Calculated properties

ordered Y<sub>3</sub>Mg<sub>1.5</sub>Zn<sub>0.5</sub>Ga (#8) was studied in hybrid DFT (HSE06), where its unit cell volume equals 597.5 Å³ and its number of atoms in the cell equals 24.

Cd6Zn3HgSe2Te8 (Pm) was studied in DFT-PBEsol, where its unit cell volume equals 620.2 Å³ and its number of formula units Z equals 1.

SbB<sub>5</sub>N<sub>6</sub> (#38) was studied in PET-OMat-S+D3(BJ) (machine-learned potential), where its unit cell volume (Z = 2) equals 248.3 Å³.

Within DFT (r2SCAN), MgHf2InB4 (Pmm2) is found to have a unit cell volume of 204.6 Å³ and a number of atoms in the cell of 16.

Nb<sub>2</sub>TaVSi<sub>4</sub>Sb<sub>4</sub> (#107) was studied in DFT (r2SCAN), where its unit cell volume equals 427.9 Å³ and its number of formula units Z equals 2.

YLuSi<sub>2</sub>O<sub>7</sub> (#5) was studied in PET-OMAD-S (machine-learned potential), where its unit cell volume equals 282.2 Å³ and its number of formula units Z equals 2.

IrGa2 (C2/m) was studied in MACE-MPA-0 (machine-learned potential), where its unit cell volume (12 atoms) equals 188.9 Å³.

Ca(N<sub>3</sub>)<sub>2</sub> (calcium azide) (#68) was studied in DFT (r2SCAN), where its unit cell volume equals 374.6 Å³, its number of formula units Z equals 4 and its volume per atom equals 13.38 Å³.

CuIrNi<sub>2</sub>Al<sub>4</sub> (#25) was studied in BLYP, where its unit cell volume equals 107.6 Å³, its number of atoms in the cell equals 8 and its volume per atom equals 13.45 Å³.

Within DFT (r2SCAN), CuZn<sub>2</sub>AsO<sub>6</sub> (#15) is found to have a unit cell volume (40 atoms) of 418.0 Å³.

Within EAM (force field), MgZr3 (Pm-3m) is found to have a unit cell volume of 90.07 Å³, a number of formula units Z of 1 and a volume per atom of 22.52 Å³.

Within DFT-PBE, Ba<sub>2</sub>TeS<sub>5</sub> (#35) is found to have a unit cell volume of 429.1 Å³ and a number of formula units Z of 2.

HfSiCSn (P3m1) was studied in DFT-PBEsol, where its unit cell volume (Z = 1) equals 73.43 Å³ and its volume per atom equals 18.36 Å³.

CaCd<sub>2</sub>Sb<sub>2</sub> (#164) was studied in DFT-PBEsol, where its unit cell volume equals 139.6 Å³, its number of formula units Z equals 1 and its volume per atom equals 27.93 Å³.

Within HSE03, InAg (#194) is found to have a unit cell volume of 93.41 Å³ and a number of atoms in the cell of 4.

InS (indium monosulfide) (#160) was studied in rev-vdW-DF2, where its unit cell volume (hexagonal axes) equals 318.9 Å³ and its number of atoms in the cell equals 12.

Within PET-OMAD-S (machine-learned potential), TaNb2Mo5 (I4/mmm) is found to have a unit cell volume of 256.8 Å³ and a number of formula units Z of 2.

K<sub>2</sub>NaCoH<sub>6</sub> (#225) was studied in DFT (r2SCAN), where its unit cell volume equals 480.0 Å³ and its number of atoms in the cell equals 40.

PtSe2 (P-3m1) was studied in DFT (r2SCAN), where its unit cell volume equals 69.78 Å³, its number of atoms in the cell equals 3 and its volume per atom equals 23.26 Å³.

RbCdIrI<sub>3</sub>BrCl<sub>2</sub> (#1) was studied in DFT-PBEsol, where its unit cell volume (9 atoms) equals 314.9 Å³ and its volume per atom equals 34.99 Å³.

Within DFT (r2SCAN), Hf<sub>2</sub>SiO (#194) is found to have a unit cell volume of 116.0 Å³ and a number of formula units Z of 2.

Within r²SCAN+rVV10, CaTa<sub>2</sub>F<sub>12</sub> (#148) is found to have a unit cell volume (hexagonal axes, Z = 3) of 636.8 Å³.

FeIr<sub>3</sub> (#194) was studied in hybrid DFT (HSE06) (remark: not the ground state; doubtful), where its unit cell volume equals 110.4 Å³ and its number of atoms in the cell equals 8.

Within AM05, Cs2NaAlCl6 (Fm-3m) is found to have a unit cell volume (40 atoms) of 1116 Å³ and a volume per atom of 27.90 Å³.

B5N2P2As (R3m) was studied in MACE-MPA-0 (machine-learned potential), where its unit cell volume (hexagonal axes, 30 atoms) equals 291.1 Å³.

Within N12, LaPtSi<sub>3</sub> (#107) is found to have a unit cell volume of 174.2 Å³ and a number of atoms in the cell of 10.

Within DFT (r2SCAN), CsCdTl<sub>3</sub> (#129) is found to have a unit cell volume (Z = 2) of 353.3 Å³.

Within PET-OMat-S (machine-learned potential), InGaNAs (#6) is found to have a unit cell volume (8 atoms) of 157.8 Å³.

Within DFT-PBEsol, LaAg<sub>4</sub> (#63) is found to have a unit cell volume of 437.7 Å³ and a number of formula units Z of 4.

Nb<sub>2</sub>MnCu<sub>9</sub> (#123) was studied in DFT-PBEsol (remark: not the ground state), where its unit cell volume (12 atoms) equals 155.5 Å³ and its volume per atom equals 12.96 Å³.

Within rVV10, Hf<sub>2</sub>WV<sub>2</sub>Se<sub>10</sub> (#164) is found to have a unit cell volume (15 atoms) of 345.4 Å³.

Th2S3-type titanium(III) oxide was studied in r²SCAN+rVV10, where its unit cell volume (20 atoms) equals 178.6 Å³.